First-principles data

Crystal, Space group, Case, measured, Method, Remark, Result
Au3La3Pt, C2/m, -, -, DFT-r2SCAN, -, atomic volume 26.1 A^3/atom
SSiTh, I4/mmm, valence-band holes, -, r²SCAN + spin-orbit coupling, "The undoped crystal's own electrons and holes change the coefficient by 10 μV/K or more up to 10²¹ per cm³ at 300 K, up to 10²¹ at 600 K and up to 10²¹ at 900 K, and the second set's often at heavier doping and lower temperature too. Those values hang on the overlap, and on giving electrons and holes the same relaxation time. r2SCAN can close a real gap. HSE06 gives these bands no gap", "Seebeck coefficient (1e+18 cm⁻³ doping, 600 K) 61 μV/K; Seebeck coefficient (1e+19 cm⁻³ doping, 600 K) 61 μV/K; Seebeck coefficient (1e+20 cm⁻³ doping, 600 K) 62 μV/K; Seebeck coefficient (1e+21 cm⁻³ doping, 600 K) 40 μV/K"
In0.63Sn0.37O1.685 glass, -, -, -, DFT-r2SCAN, a learned potential made the glass, DC dielectric constant 16.160
Br4Fr2Yb, I4/mmm, -, -, r²SCAN+rVV10, -, formation energy relative to the convex hull 9 meV per atom; volumetric mass density 5.40 g cm⁻³; heat of formation with spin-orbit effects included -2.087 eV/atom
BaCu7Zn5, Imm2, -, -, DFT-r2SCAN, -, Fermi-level DOS projected onto Ba 5d orbitals (per eV per Ba atom) 1.14; Fermi-level DOS projected onto Cu 3d orbitals (per eV per Cu atom) 0.11; Fermi-level DOS projected onto Zn 3d orbitals (per eV per Zn atom) 0.010
HfZr2AlC4, Pmmm, -, -, LAK, -, atomic volume 12.5 A^3/atom
CdCu2S2SiTe2, Fmm2, "cadmium-site terbium, in the growth that favours it most", -, r²SCAN with HSE06 band edges, -, "E_f(q = +1, EF = E_VBM) 0.45 eV; E_f(q = 0, EF = E_VBM) 1.60 eV; E_f(q = -1, EF = E_VBM) 3.18 eV"
AuKO8S2, P-1, -, -, DFT-r2SCAN, -, calculated SOC-corrected minimum direct gap 2.40 eV
wurtzite cadmium sulfide, P6_3mc, -2% uniaxial strain along [0001], "unstrained CdS (wurtzite, P63mc): band gap 2.42 eV (at Γ)", SCAN, -, "calculated direct gap Eg,dir 1.577 eV"
Ti2Pt2Cu, P4/mbm, -, -, DFT-r2SCAN, -, unscreened free-carrier plasma energy ħω_p 3.75 eV; unscreened plasma energy (minimum over polarisation directions) 3.14 eV; lowest volume plasmon energy Ep 11.80 eV; solar absorptivity of the opaque material 43 %; visible transmittance T_vis at a film thickness of 10 nm 22 %; energy width ΔE of the hyperbolic window 0.00 eV
Ba2Rh, P-3m1, on the lattice of Ba2Au, -, SOGGA, -, lowest zone-center optical phonon frequency (negative if imaginary) 36.12 cm^-1
Ni2Te2Y5, Cmcm, -, -, r²SCAN+rVV10, -, Fermi-level DOS projected onto Y 4d orbitals (per eV per Y atom) 1.03; Fermi-level DOS projected onto Ni 3d orbitals (per eV per Ni atom) 0.38; Fermi-level DOS projected onto Te 5s orbitals (per eV per Te atom) 0.011; Fermi-level DOS projected onto Te 5p orbitals (per eV per Te atom) 0.11
Pb2VCl6, R-3, -, -, r²SCAN+U+rVV10, -, electron mass m* in the basal (ab) plane 0.69 mₑ; conduction-band effective mass along c 0.41 mₑ
Cd4S2SeTe, R3m, -, -, DFT-r2SCAN, -, volumetric mass density 5.241 g cm⁻³; average nearest-neighbour interatomic distance 2.605 Å; lattice parameter along the a axis 4.318 Å; lattice parameter c 42.41 Å; average Cd-site bond length (4 nearest neighbors) 2.651 Å
As4Cr3Ni, P2/m, -, -, DFT-r2SCAN, -, 3d-projected electron count per Cr site in the occupied bands 5.0; occupied Cr 3d band center relative to the Fermi level -2.36 eV; 3d-projected electron count per Ni site in the occupied bands 8.7; occupied Ni 3d band center relative to the Fermi level -2.68 eV; 4s-projected electron count per As site in the occupied bands 1.6; occupied As 4s band center relative to the Fermi level -11.41 eV
Hf2Sc2Zr(10-11) slab, R-3m, 8.2 Å film, -, DFT-PBEsol, -, surface formation energy 1.65 J/m2